Simulation summary

| formula | space group | method | remark | result |
|---|---|---|---|---|
| Ca3LaGaSb4 | R3c | r2SCAN meta-GGA | - | cell volume (hexagonal axes, Z = 24) 6798 Å³ |
| Mg2SnPBr3 | P4/mmm, No. 123 | DFT-LDA | - | cell volume (Z = 1) 169.8 Å³ |
| Y2MgGa2 | P4/mbm, No. 127 | r2SCAN meta-GGA | - | cell volume (Z = 2) 233.4 Å³ |
| AuYSe2 | P3m1, No. 156 | SevenNet-0 (machine-learned potential) | doubtful: it relaxed to a cell whose proportions differ from the given one's by over 8% | cell volume 121.9 Å³; number of atoms in the cell 4; volume per atom 30.48 Å³ |
| Hf3MnPd2 | P4mm, No. 99 | GGA-PBEsol | - | cell volume 104.6 Å³; number of atoms in the cell 6 |
| YMg2F7 | P-31m, No. 162 | r2SCAN meta-GGA | - | cell volume 111.5 Å³; number of atoms in the cell 10 |
| BaAl2Te4 | Cccm, No. 66 | r2SCAN+rVV10 | - | cell volume 986.4 Å³; number of formula units Z 4; volume per atom 35.23 Å³ |
| Zn2InAl3O8 | Cm, No. 8 | MACE-MPA-0 (machine-learned potential) | - | cell volume 323.8 Å³; number of formula units Z 2 |